First-principles data

Q: What does DFT (r2SCAN) give for Ba2YSnO6 (space group Fm-3m)?
A: The interband imaginary permittivity ε″ at 3 eV is 0.35 and the interband imaginary permittivity ε″ at 5 eV is 0.00.

Task: estimate the r2SCAN+rVV10 result for Fm-3m Al (111) deposited on Cmc21 WP2 (111), fit 4.
Answer: W_sep 2.17 J m⁻², minimum atom–atom distance between film and substrate 2.29 Å and work function of Al minus that of WP2 -0.577 eV

Q: What does r2SCAN with HSE06 band edges give for interstitial H in Hf2N2S (space group P-3m1) (in the growth that favours it most)?
A: The defect formation energy E^f for a mid-gap Fermi level is 1.42 eV.

Task: estimate the r2SCAN with HSE06 band edges result for the point defect O_Se in RuPSe (space group P21/c) (remark: further charges may be stable).
Answer: zero-phonon energy for electron capture at a centre of charge +2 0.49 eV, dFC (electron capture, initial charge state +2) 0.10 eV, emission peak energy for radiative electron capture in charge state +2 0.40 eV and emission bandwidth at 300 K for electron capture by a center of charge +2 0.17 eV

Task: estimate the r2SCAN+rVV10 result for C5H12AlN (space group P21/c).
Answer: electron effective mass 2.10 mₑ

Task: estimate the phonons at Γ and the response to a field (r2SCAN) result for In3GaO6 (space group R-3).
Answer: static relative permittivity supplied to AMSET 11.4 and effective POP energy 70 meV

Q: What does r2SCAN+U give for GdAg2CrO4 (space group P-3m1)?
A: The electric field gradient Vzz at Cr is 2.33 ×10²¹ V/m², the electric field gradient asymmetry η at the chromium nucleus is 0.00, the magnitude of the Cr quadrupole coupling constant is 8.44 MHz and the highest Cr NQR frequency is 4.22 MHz.

Q: What does rev-vdW-DF2 give for SrZn2In (11-20) (space group R3m) (film 6.6 angstroms in thickness) (remark: doubtful)?
A: The N(E) within ~0.2 eV of EF is 0.543 states/eV per atom.

Task: estimate the hybrid DFT (HSE06) result for rhombohedral barium bismuthate (11-20) (film 9.3 angstroms in thickness).
Answer: calculated band-gap energy 1.57 eV

Q: What does DFT (r2SCAN) give for MoRhIr2 (space group Ama2)?
A: The interband imaginary permittivity ε″ at 3 eV is 41 and the interband imaginary permittivity ε″ at 5 eV is 10.

Q: What does DFT (r2SCAN) give for Mg2AlCr3S8 (space group R-3m)?
A: The total magnetic moment per atom is 0.00 μ_B/atom.

Q: What does rSCAN give for LiAgS (space group Cmme)?
A: The directional harmonic mean hole mass ⟨1/mh*⟩⁻¹ is 0.504 mₑ.

Q: What does DFT (r2SCAN) give for monazite-type CaSO4 (space group P21/c)?
A: The single-crystal elastic constant C46 is -8.0 GPa.

Task: estimate the DFT (r2SCAN) result for KFeVS3 (space group P21/m).
Answer: energy separation to the next valence band of the same spin 0.08 eV

Q: What does DFT (r2SCAN) give for amorphous Fe61Co27B12 (remark: a learned potential made the glass; this method failed its lab check)?
A: The κL(300 K) is 0.99 W/(m K).

Q: What does DFT-PBEsol give for Zr6CdGa (space group Pm-3)?
A: The frequency of the lowest Γ-point optical mode (negative values denote imaginary frequencies) is 110.6 cm⁻¹, the electron-phonon coupling constant λ is 0.200 and the average distance an electron travels between collisions at 300 K is 10.32 nm.